compound & space group & method & result \\
\hline
Fe3Co2Ni & Cmmm & DFT (PBE) & cell volume 138.1 Å³; number of formula units Z 2 \\
FeCoPd4Ni5 & Cm & EAM (force field) & unit cell volume (22 atoms) 277.6 Å³ \\
Zn5Ca3O8 & P3m1 & r2SCAN meta-GGA & unit-cell volume (Z = 1) 220.9 Å³ \\
GaAlY6N2 & Fm-3m & DFT (PBEsol) & cell volume 835.6 Å³; number of atoms in the cell 40 \\
half-Heusler TiPtGe & F-43m & PET-OMat-S+D3(BJ) (machine-learned potential) & unit cell volume 208.2 Å³; number of atoms in the cell 12; volume per atom 17.35 Å³ \\
As4SeS2 & R-3m & r2SCAN+rVV10 & conventional cell volume (hexagonal axes) 458.0 Å³; number of atoms in the cell 21 \\
orthorhombic tridymite (silicon dioxide) & C2221 & RPBE & volume of the unit cell (Z = 8) 387.3 Å³ \\
AgRbH2I4 & I222 & HSE06 hybrid DFT & unit cell volume 581.9 Å³; number of formula units Z 2 \\